DFT results

r2SCAN+D3(BJ)-ATM run on HfP2O6F2 (space group No. 164) finished: cell volume = 150.2 Å³, number of atoms in the cell = 11